Simulation summary

When Mn2CrO6 in P-31m is calculated with r²SCAN+U, the imaginary part of the interband dielectric function at 0.5 eV is 17, the imaginary part of the interband dielectric function at 0.75 eV is 5.8, the imaginary part of the interband dielectric function at 1 eV is 2.0, the imaginary part of the interband dielectric function at 1.25 eV is 1.6, the imaginary part of the interband dielectric function at 1.5 eV is 1.4 and the imaginary part of the interband dielectric function at 2 eV is 2.4.
When rhombohedral SrLa2Ru in R3m is calculated with r2SCAN meta-GGA, the imaginary part of the interband dielectric function at 3 eV is 12 and the imaginary part of the interband dielectric function at 5 eV is 3.6.
We ran r2SCAN meta-GGA on orthorhombic WTcIr2 in Cmcm and found that its imaginary part of the interband dielectric function at 0.5 eV is 60, its imaginary part of the interband dielectric function at 0.75 eV is 42, its imaginary part of the interband dielectric function at 1 eV is 41, its imaginary part of the interband dielectric function at 1.25 eV is 29, its imaginary part of the interband dielectric function at 1.5 eV is 23 and its imaginary part of the interband dielectric function at 2 eV is 30.
We ran r²SCAN+rVV10 on La6As5Te in C2/m and found that its imaginary part of the interband dielectric function at 3 eV is 8.2 and its imaginary part of the interband dielectric function at 5 eV is 8.2.
When hexagonal TiCrGe in P-62m is calculated with r2SCAN meta-GGA, the imaginary part of the interband dielectric function at 3 eV is 14 and the imaginary part of the interband dielectric function at 5 eV is 9.4.
We ran r2SCAN meta-GGA on cubic BaCaMgGa in F-43m and found that its imaginary part of the interband dielectric function at 0.5 eV is 43, its imaginary part of the interband dielectric function at 0.75 eV is 29, its imaginary part of the interband dielectric function at 1 eV is 26, its imaginary part of the interband dielectric function at 1.25 eV is 23, its imaginary part of the interband dielectric function at 1.5 eV is 22 and its imaginary part of the interband dielectric function at 2 eV is 18.
When YRu2Ga2C in P4/mmm is calculated with r2SCAN meta-GGA, the imaginary part of the interband dielectric function at 0.5 eV is 66, the imaginary part of the interband dielectric function at 0.75 eV is 36, the imaginary part of the interband dielectric function at 1 eV is 31, the imaginary part of the interband dielectric function at 1.25 eV is 25, the imaginary part of the interband dielectric function at 1.5 eV is 18 and the imaginary part of the interband dielectric function at 2 eV is 15.
We ran r2SCAN meta-GGA on tetragonal SrMg2AuGe in I4mm and found that its imaginary part of the interband dielectric function at 3 eV is 11 and its imaginary part of the interband dielectric function at 5 eV is 4.9.
When cubic Ca3Pt4Sn4 in I-43m is calculated with r2SCAN meta-GGA, the imaginary part of the interband dielectric function at 3 eV is 10 and the imaginary part of the interband dielectric function at 5 eV is 5.6.
We ran r2SCAN meta-GGA on tetragonal NbFeGe in P4/nmm and found that its imaginary part of the interband dielectric function at 3 eV is 16 and its imaginary part of the interband dielectric function at 5 eV is 8.5.
When Ba2In4Ga3Sn in P-4m2 is calculated with r2SCAN meta-GGA, the imaginary part of the interband dielectric function at 0.5 eV is 29, the imaginary part of the interband dielectric function at 0.75 eV is 28, the imaginary part of the interband dielectric function at 1 eV is 27, the imaginary part of the interband dielectric function at 1.25 eV is 31, the imaginary part of the interband dielectric function at 1.5 eV is 27 and the imaginary part of the interband dielectric function at 2 eV is 25.
When monoclinic La3Ru2In3 in C2/m is calculated with r2SCAN meta-GGA, the imaginary part of the interband dielectric function at 3 eV is 14 and the imaginary part of the interband dielectric function at 5 eV is 8.1.
When trigonal Ti6ON2 in P-31m is calculated with r2SCAN meta-GGA, the imaginary part of the interband dielectric function at 3 eV is 13 and the imaginary part of the interband dielectric function at 5 eV is 7.8.
When tetragonal VMnGa2 in P4/mmm is calculated with r2SCAN meta-GGA, the imaginary part of the interband dielectric function at 0.5 eV is 54, the imaginary part of the interband dielectric function at 0.75 eV is 44, the imaginary part of the interband dielectric function at 1 eV is 40, the imaginary part of the interband dielectric function at 1.25 eV is 36, the imaginary part of the interband dielectric function at 1.5 eV is 28 and the imaginary part of the interband dielectric function at 2 eV is 20.
We ran r2SCAN meta-GGA on tetragonal Ca2NiZn3Ga4 in P-4m2 and found that its imaginary part of the interband dielectric function at 3 eV is 12 and its imaginary part of the interband dielectric function at 5 eV is 6.5.
We ran r2SCAN meta-GGA on tetragonal Ni3CuZn4 in I4/mmm and found that its imaginary part of the interband dielectric function at 3 eV is 8.6 and its imaginary part of the interband dielectric function at 5 eV is 6.5.
We ran r2SCAN meta-GGA on cubic ScPdZnGa in F-43m and found that its imaginary part of the interband dielectric function at 0.5 eV is 39, its imaginary part of the interband dielectric function at 0.75 eV is 21, its imaginary part of the interband dielectric function at 1 eV is 15, its imaginary part of the interband dielectric function at 1.25 eV is 13, its imaginary part of the interband dielectric function at 1.5 eV is 15 and its imaginary part of the interband dielectric function at 2 eV is 19.
When cubic MnAuSb in F-43m is calculated with r2SCAN meta-GGA, the imaginary part of the interband dielectric function at 3 eV is 9.6 and the imaginary part of the interband dielectric function at 5 eV is 6.1.
When tetragonal U3Si2C2 in I4/mmm is calculated with r2SCAN meta-GGA, the imaginary part of the interband dielectric function at 3 eV is 14 and the imaginary part of the interband dielectric function at 5 eV is 10.
We ran r2SCAN meta-GGA on tetragonal Mn3Co4Sb in I4/mmm and found that its imaginary part of the interband dielectric function at 0.5 eV is 54, its imaginary part of the interband dielectric function at 0.75 eV is 27, its imaginary part of the interband dielectric function at 1 eV is 18, its imaginary part of the interband dielectric function at 1.25 eV is 15, its imaginary part of the interband dielectric function at 1.5 eV is 12 and its imaginary part of the interband dielectric function at 2 eV is 11.
When rhombohedral Fe2Co4GaSi in R-3m is calculated with r2SCAN meta-GGA, the imaginary part of the interband dielectric function at 3 eV is 14 and the imaginary part of the interband dielectric function at 5 eV is 6.5.
We ran r2SCAN meta-GGA on hexagonal ScPdSb in P63mc and found that its imaginary part of the interband dielectric function at 0.5 eV is 6.9, its imaginary part of the interband dielectric function at 0.75 eV is 18, its imaginary part of the interband dielectric function at 1 eV is 17, its imaginary part of the interband dielectric function at 1.25 eV is 13, its imaginary part of the interband dielectric function at 1.5 eV is 14 and its imaginary part of the interband dielectric function at 2 eV is 16.
When Au6ZnSn2 in Cmmm is calculated with r2SCAN meta-GGA, the imaginary part of the interband dielectric function at 0.5 eV is 133, the imaginary part of the interband dielectric function at 0.75 eV is 104, the imaginary part of the interband dielectric function at 1 eV is 73, the imaginary part of the interband dielectric function at 1.25 eV is 44, the imaginary part of the interband dielectric function at 1.5 eV is 30 and the imaginary part of the interband dielectric function at 2 eV is 17.
We ran r2SCAN meta-GGA on CaNi2Ga in R-3m and found that its imaginary part of the interband dielectric function at 0.5 eV is 11, its imaginary part of the interband dielectric function at 0.75 eV is 6.6, its imaginary part of the interband dielectric function at 1 eV is 13, its imaginary part of the interband dielectric function at 1.25 eV is 16, its imaginary part of the interband dielectric function at 1.5 eV is 10 and its imaginary part of the interband dielectric function at 2 eV is 11.